DFT results

compound, space group, method, unit-cell volume [Å³], number of formula units Z
HfSiS, P4/nmm, DFT-r2SCAN, 99.78, 2